DFT results

r2SCAN predicts that the (010) surface of ThP7 in P212121 (ending in half a plane of P over P) has a work function of 5.30 eV. r2SCAN predicts that the (111) facet of Heusler Co₂TaAl (Co termination above Ta) has a work function of 4.27 eV. r2SCAN gives the (101̄2) facet of Sc₂Au₄ZnAl in P3̄m1, #164 a work function of 3.99 eV. PBEsol gives the (010) facet of Mg₂Pt₂H in Cmce, #64 a work function of 4.20 eV. r2SCAN gives the (110) surface of ScFe4Al8 in I4/mmm (ending in 2 Al over 2 Al and ScFe2) a work function of 4.51 eV. r²SCAN+rVV10 gives the (101) facet of Ba₇Bi₃O₂ in I4/mmm, #139 (Ba termination above Bi) a work function of 1.99 eV. HSE06 predicts that the (110) facet of CaInN in P4/nmm, #129 (10.2 Å thin film) has a work function of 3.52 eV. r2SCAN predicts that the (221) facet of CsCl-type CaPd has a work function of 3.02 eV. r²SCAN+rVV10 gives the (110) facet of Ag₂SnSe₃ in Imm2, #44 (a half layer of Ag termination above Se and Sn) a work function of 5.58 eV. PBEsol gives the (0001) facet of ScIr₂Ga₄ in R3̄m, #166 (13.8 Å thin film) a work function of 4.18 eV. r2SCAN predicts that the (100) surface of ScPd5Ag2 in I4/mmm (4.0 Å film) has a work function of 4.49 eV. SOGGA predicts that a (101̄0) surface slab of Ba₅Ca (~13 Å slab cut parallel to {11-20} of the hexagonal parent structure, with La occupying the outermost Ba sites) has a work function of 2.81 eV. PBEsol predicts that the (010) facet of CN in Pnnm, #58 (10.6 Å thin film) (remark: doubtful) has a work function of 4.14 eV. r2SCAN predicts that the (203̄) facet of NiTi₆N₇ in C2/m, #12 has a work function of 3.15 eV. HSE06 predicts that the (100) facet of Sr₂InSn in P2₁/m, #11 (18.7 Å thin film) has a work function of 3.00 eV. r2SCAN gives the (001) facet of Co₃Ga in Pmmn, #59 (CoGa termination above 2 Co) a work function of 4.80 eV. PBEsol gives the (001) facet of TiNi₂Cu in Pmmn, #59 (13.1 Å thin film) a work function of 4.31 eV. r2SCAN gives the (011) surface of Ti5CN4 in Immm (ending in N over Ti, N, Ti, N, Ti and N) a work function of 3.84 eV. r2SCAN predicts that the (110) facet of Y₁₁Sn₁₀ in I4/mmm, #139 (2 Sn termination above 2 Sn and YSn₂) has a work function of 4.57 eV. optPBE-vdW predicts that the (0001) facet of Au in R3̄m, #166 (4.8 Å thin film) (remark: doubtful) has a work function of 5.74 eV. Experiment gives Au (phase not stated) a work function of 5.1 eV (measured in UHV). r2SCAN predicts that the (0001) facet of Lu₂In in P6₃/mmc, #194 (a half layer of Lu termination above LuIn) has a work function of 2.99 eV. r2SCAN gives the (023) facet of Ti₂Ta₄Nb₅ in P1̄, #2 a work function of 4.63 eV. r2SCAN predicts that the (101̄0) facet of AlB2-type HoB₂ (B termination above B) has a work function of 4.92 eV. r2SCAN predicts that the (111) facet of Fe₂Ni₃Pt₃ in Im3̄m, #229 has a work function of 5.14 eV. r2SCAN predicts that the (011) facet of Sc₃Mn₄Ge₄ in Immm, #71 has a work function of 3.42 eV. r2SCAN predicts that the (010) facet of CaMg₂Ga in Cmcm, #63 (Ca termination above 2 Mg) has a work function of 2.74 eV. PBEsol gives the (100) facet of Ag₈As in I4/mmm, #139 (13.0 Å thin film) a work function of 4.22 eV. r2SCAN predicts that the (021) surface of ScCoGa2 in Cmcm (ending in Sc over Ga) has a work function of 3.85 eV. r²SCAN+SOC predicts that the (110) surface of TiTa4W5 in P4/mmm (9.0 Å film) has a work function of 4.87 eV. r2SCAN predicts that the (101) facet of LaRh₂Si₂N in I4/mmm, #139 (Rh termination above Si) has a work function of 4.71 eV. r2SCAN gives the (151) facet of RbMo₂O₆ in Cmmm, #65 a work function of 4.37 eV. r2SCAN predicts that the (112̄0) facet of Li₂Hf₂IrPtAlSn in R3m, #160 has a work function of 3.35 eV.